Computed values

ZnGaAlO4 (space group Imma) was studied in r2SCAN shifted to the HSE06 gap, where its refractive index at long wavelengths equals 1.81, its electronic permittivity equals 3.27, its refractive index at 589 nm equals 1.83, its birefringence at long wavelengths equals 0.022, its birefringence at 589 nm equals 0.024 and its Abbe number equals 55.
Within r2SCAN shifted to the HSE06 gap, Ac2UNpO8 (space group P-1) is found to have a refractive index at long wavelengths of 2.12, an electronic permittivity of 4.47, a refractive index at 589 nm of 2.19, a birefringence at long wavelengths of 0.279, a birefringence at 589 nm of 0.308 and an onset of direct absorption at 1 per μm of 2.72 eV.
FrAgF$_{6}$ (space group R-3m, no. 166) was studied in r2SCAN shifted to the HSE06 gap, where its refractive index at long wavelengths equals 1.80, its electronic permittivity equals 3.25, its refractive index at 589 nm equals 1.88, its birefringence at long wavelengths equals 0.042, its birefringence at 589 nm equals 0.056 and its Abbe number equals 13.
Na$_{3}$Pb$_{2}$NpS$_{6}$ (space group C2/m, no. 12) was studied in r2SCAN shifted to the HSE06 gap, where its refractive index at long wavelengths equals 2.67, its electronic permittivity equals 7.14, its refractive index at 589 nm equals 2.84, its birefringence at long wavelengths equals 0.383, its birefringence at 589 nm equals 0.390 and its onset of direct absorption at 1 per μm equals 1.35 eV.
GaCr$_{5}$S$_{8}$ (space group Cm, no. 8) was studied in r2SCAN shifted to the HSE06 gap, where its refractive index at long wavelengths equals 3.01, its electronic permittivity equals 9.04, its refractive index at 589 nm equals 3.50, its birefringence at long wavelengths equals 0.164, its birefringence at 589 nm equals 0.292 and its onset of direct absorption at 1 per μm equals 2.33 eV.
Within r2SCAN+rVV10 shifted to the HSE06 gap, TlInAt2 (space group R-3m) is found to have a refractive index at long wavelengths of 2.82, an electronic permittivity of 7.98, a refractive index at 589 nm of 3.38, a birefringence at long wavelengths of 0.003, a birefringence at 589 nm of 0.005 and an onset of direct absorption at 1 per μm of 1.56 eV.
Within r2SCAN shifted to the HSE06 gap, Cs$_{2}$TiSnO$_{4}$ (space group Pmmn, no. 59) is found to have a refractive index at long wavelengths of 1.95, an electronic permittivity of 3.81, a refractive index at 589 nm of 2.02, a birefringence at long wavelengths of 0.117, a birefringence at 589 nm of 0.137 and a Abbe number of 20.
Within r2SCAN shifted to the HSE06 gap, Pr$_{3}$Si$_{2}$S$_{8}$I (space group C2/c, no. 15) is found to have a refractive index at long wavelengths of 2.41, an electronic permittivity of 5.79, a refractive index at 589 nm of 2.52, a birefringence at long wavelengths of 0.017, a birefringence at 589 nm of 0.022 and a Abbe number of 16.
K$_{2}$TlRhF$_{6}$ (space group Fm-3m, no. 225) was studied in r2SCAN shifted to the HSE06 gap, where its refractive index at long wavelengths equals 1.67, its electronic permittivity equals 2.80, its refractive index at 589 nm equals 1.71, its Abbe number equals 23, its onset of direct absorption at 1 per μm equals 4.26 eV and its calculated onset above band gap equals 0.03 eV.
Within r2SCAN+rVV10 shifted to the HSE06 gap, AgGa$_{5}$Se$_{8}$ (space group P-42m, no. 111) is found to have a refractive index at long wavelengths of 2.65, an electronic permittivity of 7.02, a refractive index at 589 nm of 2.92, a birefringence at long wavelengths of 0.035, a birefringence at 589 nm of 0.094 and an onset of direct absorption at 1 per μm of 1.78 eV.
C$_{24}$H$_{31}$BN$_{9}$Tl (space group R3m, no. 160) was studied in r2SCAN+rVV10 shifted to the HSE06 gap, where its refractive index at long wavelengths equals 1.70, its electronic permittivity equals 2.89, its refractive index at 589 nm equals 1.73, its birefringence at long wavelengths equals 0.007, its birefringence at 589 nm equals 0.004 and its Abbe number equals 33.
Within r2SCAN+U shifted to the HSE06 gap, Mn$_{3}$Sn(PO$_{4}$)$_{6}$ (space group P1, no. 1) is found to have a refractive index at long wavelengths of 2.85, an electronic permittivity of 8.14, a refractive index at 589 nm of 2.13, a birefringence at long wavelengths of 0.592, a birefringence at 589 nm of 1.044 and an onset of direct absorption at 1 per μm of 0.79 eV.
Within r2SCAN+rVV10 shifted to the HSE06 gap, K$_{3}$CeNp$_{2}$S$_{6}$ (space group C2/m, no. 12) is found to have a refractive index at long wavelengths of 2.29, an electronic permittivity of 5.26, a refractive index at 589 nm of 2.74, a birefringence at long wavelengths of 0.339, a birefringence at 589 nm of 0.845 and an onset of direct absorption at 1 per μm of 2.13 eV.
Ba$_{2}$MnTe$_{3}$ (space group Pnma, no. 62) was studied in r2SCAN+rVV10 shifted to the HSE06 gap, where its refractive index at long wavelengths equals 2.51, its electronic permittivity equals 6.31, its refractive index at 589 nm equals 2.78, its birefringence at long wavelengths equals 0.019, its birefringence at 589 nm equals 0.030 and its onset of direct absorption at 1 per μm equals 2.46 eV.
Within r2SCAN+rVV10 shifted to the HSE06 gap, C$_{15}$H$_{11}$N$_{3}$O$_{3}$ (space group Cc, no. 9) is found to have a refractive index at long wavelengths of 1.91, an electronic permittivity of 3.64, a refractive index at 589 nm of 2.03, a birefringence at long wavelengths of 0.572, a birefringence at 589 nm of 0.776 and an onset of direct absorption at 1 per μm of 2.72 eV.
Within r2SCAN+U shifted to the HSE06 gap, Li$_{2}$VWO$_{6}$ (space group P1, no. 1) is found to have a refractive index at long wavelengths of 2.23, an electronic permittivity of 4.97, a refractive index at 589 nm of 2.32, a birefringence at long wavelengths of 0.089, a birefringence at 589 nm of 0.118 and a Abbe number of 15.